formula  symmetry  theory  remark  result
Mg(ClO4)2  C2/m  r2SCAN  -  conventional cell volume (Z = 2) 305.4 Å³; volume per atom 13.88 Å³
Au<sub>2</sub>GaMg<sub>3</sub>  P4/mmm  r2SCAN  -  conventional cell volume 107.2 Å³; number of atoms in the cell 6
GeSSc<sub>2</sub>  P6<sub>3</sub>/mmc  r²SCAN+SOC  -  conventional cell volume 158.3 Å³; number of formula units Z 2
HfCoSi  F-43m  r2SCAN  -  conventional cell volume (12 atoms) 189.7 Å³
AlCs<sub>2</sub>NaP<sub>2</sub>  Ibam  r2SCAN  -  conventional cell volume 702.7 Å³; number of formula units Z 4
GeSi<sub>7</sub>Ta<sub>4</sub>  Imm2  SevenNet-l3i5 (machine-learned potential)  -  conventional cell volume 352.8 Å³; number of formula units Z 2
Ni<sub>2</sub>O<sub>7</sub>PTa  Cm  r2SCAN  not the ground state  conventional cell volume 259.7 Å³; number of atoms in the cell 22
O<sub>8</sub>ScTa<sub>2</sub>Y  P1  MACE-MPA-0 (machine-learned potential)  -  conventional cell volume (Z = 1) 145.9 Å³; volume per atom 12.16 Å³
Au<sub>2</sub>CNV<sub>4</sub>  P-3m1  HSE06  -  conventional cell volume 96.84 Å³; number of formula units Z 1
Al<sub>4</sub>Bi<sub>3</sub>In<sub>3</sub>P<sub>4</sub>  R3m  PBEsol  -  conventional cell volume (hexagonal axes) 1101 Å³; number of atoms in the cell 42
BIn<sub>2</sub>Sb<sub>3</sub>  Imm2  PET-MAD-S 1.6 (machine-learned potential)  -  conventional cell volume 339.1 Å³; number of atoms in the cell 12
Ag<sub>3</sub>In  P-3m1  LDA  -  conventional cell volume (Z = 1) 70.28 Å³
CaHf5Pd  P21/m  r2SCAN  -  conventional cell volume (42 atoms) 963.5 Å³
Mg<sub>5</sub>S<sub>3</sub>Se<sub>2</sub>  Immm  PBEsol  -  conventional cell volume (20 atoms) 370.4 Å³
Hg<sub>2</sub>Se<sub>3</sub>TeZn<sub>2</sub>  Fmm2  Stillinger-Weber (force field)  -  conventional cell volume 855.3 Å³; number of formula units Z 4
Ba<sub>6</sub>O<sub>2</sub>PbSc  Fm-3m  MACE-MPA-0 (machine-learned potential)  -  conventional cell volume (Z = 4) 1405 Å³
CuSi<sub>4</sub>Ti<sub>2</sub>Zn  P-4m2  PBEsol  -  conventional cell volume 108.4 Å³; number of atoms in the cell 8
MnCoAs  P4/nmm  PBEsol  -  conventional cell volume 75.75 Å³; number of atoms in the cell 6
AsCaCdSbSr  Cmc2<sub>1</sub>  HISS+SOC  -  conventional cell volume (20 atoms) 591.8 Å³
monoclinic HgGeO3  C2/m, #12  PBEsol  -  conventional cell volume 243.2 Å³; number of formula units Z 4
BeCu<sub>2</sub>I<sub>4</sub>  I-42m  r2SCAN  -  conventional cell volume (14 atoms) 415.5 Å³; volume per atom 29.68 Å³
MoNbTi<sub>6</sub>  P4/mmm  r2SCAN  -  conventional cell volume (8 atoms) 135.0 Å³
CaO<sub>3</sub>Ti  R3c  r²SCAN+D3(BJ)  -  conventional cell volume (hexagonal axes, 30 atoms) 335.8 Å³
SSe<sub>3</sub>Th<sub>2</sub>  P2<sub>1</sub>  r²SCAN+rVV10  -  conventional cell volume 341.2 Å³; number of atoms in the cell 12; volume per atom 28.43 Å³
Bi<sub>2</sub>LiNaSe<sub>4</sub>  P2/m  r2SCAN  -  conventional cell volume 204.9 Å³; number of atoms in the cell 8
Ta2Nb2CN3  P3m1  PET-OMat-S (machine-learned potential)  -  conventional cell volume 87.51 Å³; number of atoms in the cell 8; volume per atom 10.94 Å³
Ba3Al2In2  Immm  PBEsol  -  conventional cell volume 498.9 Å³; number of formula units Z 2
CuNi  P-6m2  SevenNet-l3i5 (machine-learned potential)  -  conventional cell volume 22.48 Å³; number of atoms in the cell 2
Cu<sub>2</sub>S<sub>4</sub>SnZn  Pmn2<sub>1</sub>  r2SCAN  -  conventional cell volume 317.1 Å³; number of atoms in the cell 16
spinel Na<sub>2</sub>O<sub>4</sub>W  -  r2SCAN  -  conventional cell volume 757.1 Å³; number of formula units Z 8; volume per atom 13.52 Å³
C<sub>5</sub>Zr<sub>6</sub>  C2/m  r2SCAN  -  conventional cell volume 315.5 Å³; number of formula units Z 2
NbP<sub>2</sub>Y  R-3m  HSE06  -  conventional cell volume (hexagonal axes, 12 atoms) 223.5 Å³